Ag3AuAl4S2Te6 [P1] by vdW-DF-cx (remark: doubtful: it includes the strain energy of another functional's geometry) => mixing enthalpy with respect to P1 Ag₂Al₂STe₃ and P1 Au₂Al₂STe₃ 9.986 meV/atom